First-principles data

K$_{2}$Pt(NO$_{2}$)$_{4}$Br$_{2}$ (space group P2$_{1}$/c); r²SCAN; vibrational entropy (50 K): 63 J/(mol K); vibrational entropy (100 K): 167 J/(mol K); vibrational entropy (200 K): 328 J/(mol K); vibrational entropy (298 K): 442 J/(mol K); vibrational entropy (600 K): 677 J/(mol K); vibrational entropy (1000 K): 872 J/(mol K)
non-crystalline Al$_{0.33}$Si$_{0.31}$Hf$_{0.24}$Mg$_{0.12}$O$_{x}$; r2SCAN+rVV10 (remark: a learned potential made the glass); vibrational entropy at 300 K: 1.90 k_B per atom; zero-point energy: 87.5 meV/atom